PBEsol run on Cu2Pd3Se4 (space group P21/c) finished: unit cell volume (18 atoms) = 304.2 Å³, volume per atom = 16.90 Å³
r2SCAN run on Ga2BSbAs2 (space group P3m1) finished: cell volume V = 127.4 Å³, number of formula units Z = 1, volume per atom = 21.24 Å³
MS-B86bl run on Ti6MoWCo4 (space group I4/mmm) finished: unit cell volume = 334.9 Å³, number of formula units Z = 2, volume per atom = 13.96 Å³
PBE run on Li2EuTe2 (space group P-3m1) finished: unit cell volume = 140.3 Å³, number of atoms in the cell = 5
SevenNet-0+D3(BJ) (machine-learned potential) run on GaAl2S3 (space group C2/m) finished: volume of the unit cell (24 atoms) = 493.5 Å³, volume per atom = 20.56 Å³
r2SCAN run on Ba2Fe2O7 (space group Fd-3m) finished: unit-cell volume = 1162 Å³, number of formula units Z = 8
optB88-vdW run on VTaC2 (space group P4/mmm) finished: volume of the conventional unit cell (4 atoms) = 41.05 Å³, volume per atom = 10.26 Å³
r2SCAN run on MoWSe6 (space group P4/n) finished: volume of the conventional unit cell = 477.7 Å³, number of formula units Z = 2, volume per atom = 29.86 Å³
r2SCAN run on InAl3O6 (space group Cm) finished: conventional cell volume = 210.8 Å³, number of formula units Z = 2, volume per atom = 10.54 Å³
GFN1-xTB (tight binding) run on GaP (space group R-3m) finished: volume of the unit cell (hexagonal axes, 12 atoms) = 282.7 Å³, volume per atom = 23.56 Å³
r2SCAN run on BaRh4Sb12 (space group Im-3) finished: cell volume V = 835.0 Å³, number of atoms in the cell = 34
WC run on rhombohedral Bi finished: unit cell volume (hexagonal axes) = 208.1 Å³, number of atoms in the cell = 6, volume per atom = 34.69 Å³
MACE-MPA-0 (machine-learned potential) run on SnSbAsO6 (space group P312) finished: unit cell volume = 125.3 Å³, number of atoms in the cell = 9
r2SCAN run on K2Mg2ZnO4 (space group C2/c) finished: cell volume V (Z = 4) = 526.3 Å³
LDA run on Li2ZrF6 (space group P-31m) finished: cell volume (9 atoms) = 92.88 Å³, volume per atom = 10.32 Å³
HSE06 run on NaAlSbH (space group P63mc) finished: conventional cell volume = 179.3 Å³, number of atoms in the cell = 8
PBEsol run on ScAlCO (space group R-3m) finished: unit cell volume (hexagonal axes) = 276.6 Å³, number of formula units Z = 6
r2SCAN run on Li2TaNb5O16 (space group P1) finished: unit cell volume = 275.8 Å³, number of formula units Z = 1, volume per atom = 11.49 Å³
HISS+SOC run on Au4AgIn (space group C2/m) finished: unit-cell volume = 214.5 Å³, number of formula units Z = 2
HISS+SOC run on RuIrNi4Si6 (space group Pmm2) finished: volume of the unit cell (Z = 1) = 140.9 Å³
r2SCAN run on BaPdPbSi2 (space group I4mm) finished: unit-cell volume (10 atoms) = 234.1 Å³, volume per atom = 23.41 Å³
MACE-MPA-0 (machine-learned potential) run on TaNb3N4 (space group P-6m2) finished: unit cell volume = 86.84 Å³, number of formula units Z = 1
BEEF-vdW run on IrCu6 (space group R-3m) finished: unit cell volume (hexagonal axes, 21 atoms) = 267.8 Å³
PET-OMat-S (machine-learned potential) run on LuSi (space group Cmcm) finished: unit-cell volume (8 atoms) = 162.1 Å³, volume per atom = 20.26 Å³